Calculated properties

Al2SbBi, (110) thin film, about 9 Å thick, with P for the outermost Bi by HSE06 hybrid DFT -> ionization energy 5.2 eV
RbSr5Cr8P8 (Amm2) by r2SCAN+rVV10 -> net moment 0.0 μB/atom